SrZn$_{2}$GaSi (#107) by HSE06 => cell volume 198.9 Å³, number of atoms in the cell 10
rutile WO2 (P42/mnm) by PBEsol => cell volume (6 atoms) 65.65 Å³, volume per atom 10.94 Å³
RuGeSi (P4/nmm) by PET-OMAD-S (machine-learned potential) => cell volume 89.64 Å³, number of atoms in the cell 6
Dion–Jacobson layered perovskite CsCa$_{2}$Nb$_{3}$O$_{10}$ (#123) by r²SCAN => volume of the conventional unit cell (Z = 1) 234.0 Å³, volume per atom 14.63 Å³
CoB$_{3}$S$_{3}$ (#36) by PBEsol => unit cell volume (28 atoms) 306.6 Å³, volume per atom 10.95 Å³
Cd$_{2}$Hg$_{4}$Se$_{3}$S$_{3}$ (#1) by r²SCAN => volume of the conventional unit cell 331.4 Å³, number of formula units Z 1
Rb$_{2}$PdSe$_{2}$ (#71) by r²SCAN => unit cell volume (Z = 2) 296.1 Å³
Sr$_{3}$B$_{2}$N$_{4}$ (#221) by r²SCAN => unit cell volume (Z = 3) 445.0 Å³